DFT results

r2SCAN+U run on tetragonal Mn3Ta2O8 (I4_1/a) (remark: without LO-TO splitting) finished: top zone-centre optical mode = 875 1/cm
r²SCAN run on hexagonal Hf2MoB6 (P6/mmm) finished: Vzz(Hf) = 9.69 ×10²¹ V/m², EFG asymmetry (Hf) = 0.00, size of the Hf NMR quadrupolar coupling CQ = 789 MHz, highest nuclear quadrupole resonance frequency of hafnium = 169 MHz, Vzz(Mo) = 1.69 ×10²¹ V/m², EFG asymmetry (Mo) = 0.00